First-principles data

AgBr$_{5}$Pd (#15); DFT-HSE06; sizes of the largest moments within atomic spheres (Ag): 0.27 μB; sizes of the largest moments within atomic spheres (Br): 0.22 μB
ClO$_{2}$SbV (#11); DFT-HSE06; sizes of the largest moments within atomic spheres (V): 2.21 μB
CdCuF$_{6}$ (#148); DFT-HSE06; sizes of the largest moments within atomic spheres (Cu): 0.62 μB; sizes of the largest moments within atomic spheres (F): 0.17 μB
CsZnMnF6 (Imma); DFT-HSE06; sizes of the largest moments within atomic spheres (Mn): 3.31 μB